Computed values

At the an optimally tuned hybrid (PBE-based) level, NiAs-type BaO shows a tuned fraction of short-range exact exchange of 22.6 % and a quadratic spread of the Wannier function used to tune the functional of 1.78 Å².
According to an optimally tuned hybrid (PBE-based), PbIF (P4/nmm) has a tuned fraction of short-range exact exchange of 36.2 % and a quadratic spread of the Wannier function used to tune the functional of 3.39 Å².
At the an optimally tuned hybrid (PBE-based) level, SnB2O3F2 (P31m) shows a tuned fraction of short-range exact exchange of 48.8 % and a quadratic spread of the Wannier function used to tune the functional of 1.71 Å².
According to an optimally tuned hybrid (PBE-based), BaPb3Cl8 (Pm-3m) has a tuned fraction of short-range exact exchange of 37.7 % and a quadratic spread of the Wannier function used to tune the functional of 2.58 Å².
At the an optimally tuned hybrid (PBE-based) level, NaY(O2)2 (Fddd) shows a tuned fraction of short-range exact exchange of 38.2 % and a quadratic spread of the Wannier function used to tune the functional of 1.77 Å².
According to an optimally tuned hybrid (PBE-based), Cs3Au2N3 (C2/m) has a tuned fraction of short-range exact exchange of 44.8 % and a quadratic spread of the Wannier function used to tune the functional of 4.58 Å².
According to an optimally tuned hybrid (PBE-based), Fr2PoO3 (P2_1/c) has a tuned fraction of short-range exact exchange of 23.0 % and a quadratic spread of the Wannier function used to tune the functional of 2.60 Å².
At the an optimally tuned hybrid (PBE-based) level, AgAuF4 (I4/mcm) shows a tuned fraction of short-range exact exchange of 47.9 % and a quadratic spread of the Wannier function used to tune the functional of 0.68 Å².
According to an optimally tuned hybrid (PBE-based), Tl4V2O7 (P-3m1) has a tuned fraction of short-range exact exchange of 17.7 % and a quadratic spread of the Wannier function used to tune the functional of 1.49 Å².
At the an optimally tuned hybrid (PBE-based) level, HgIBr (Pmmn) shows a tuned fraction of short-range exact exchange of 39.8 % and a quadratic spread of the Wannier function used to tune the functional of 2.38 Å².
At the an optimally tuned hybrid (PBE-based) level, Na5S2Br (P3m1) shows a tuned fraction of short-range exact exchange of 42.5 % and a quadratic spread of the Wannier function used to tune the functional of 2.19 Å².
At the an optimally tuned hybrid (PBE-based) level, PaO2Cl (P63/mmc) shows a tuned fraction of short-range exact exchange of 43.8 % and a quadratic spread of the Wannier function used to tune the functional of 1.38 Å².